## H6Na2O6Pt in #147
r2SCAN+rVV10 results
1D u_rms(Na) at 0 K: 0.064 Å
1D u_rms(Pt) at 0 K: 0.031 Å
1D u_rms(O) at 0 K: 0.061 Å
1D u_rms(H) at 0 K: 0.131 Å

## Mg2Se4Si in #121
r2SCAN+rVV10 results
1D u_rms(Mg) at 0 K: 0.062 Å
1D u_rms(Si) at 0 K: 0.050 Å
1D u_rms(Se) at 0 K: 0.048 Å